- Cu6 La1 Pd6 [Immm, orthorhombic]: r2SCAN bare plasma frequency ωpl 3.94 eV, rms band velocity at the Fermi level 5.64 ×10⁵ m/s, product of resistivity and mean free path 19.0 ×10⁻¹⁶ Ω m², plasma frequency along the direction where it is lowest 3.57 eV, maximum plasma frequency 4.37 eV, ρλ along the most favorable axis 15.3 ×10⁻¹⁶ Ω m²
- Hf3Rh2CuGaAl2 [Amm2]: r2SCAN bare plasma frequency ωpl 3.49 eV, rms band velocity at the Fermi level 5.73 ×10⁵ m/s, product of resistivity and mean free path 25.0 ×10⁻¹⁶ Ω m², plasma frequency along the direction where it is lowest 1.60 eV, maximum plasma frequency 5.52 eV, ρλ along the most favorable axis 10.6 ×10⁻¹⁶ Ω m²
- Mg1 Pd2 Zn2 Zr1 [P-3m1, trigonal]: r2SCAN bare plasma frequency ωpl 5.03 eV, rms band velocity at the Fermi level 4.98 ×10⁵ m/s, product of resistivity and mean free path 10.5 ×10⁻¹⁶ Ω m², plasma frequency along the direction where it is lowest 4.37 eV, maximum plasma frequency 5.34 eV, ρλ along the most favorable axis 9.76 ×10⁻¹⁶ Ω m²
- Al6 Mn1 [Cmcm, orthorhombic]: r2SCAN bare plasma frequency ωpl 3.08 eV, rms band velocity at the Fermi level 4.31 ×10⁵ m/s, product of resistivity and mean free path 24.3 ×10⁻¹⁶ Ω m², plasma frequency along the direction where it is lowest 2.78 eV, maximum plasma frequency 3.53 eV, ρλ along the most favorable axis 19.9 ×10⁻¹⁶ Ω m²